Computed values

Al4(P2S6)3 in C2; r2SCAN+rVV10; highest phonon frequency 639 cm-1; mean phonon frequency 293 cm-1; Debye temperature of the mean phonon frequency 562 K; widest phonon gap 54 cm-1; zero point energy 54.5 meV/atom; isochoric specific heat at 298 K 0.664 J/(g K)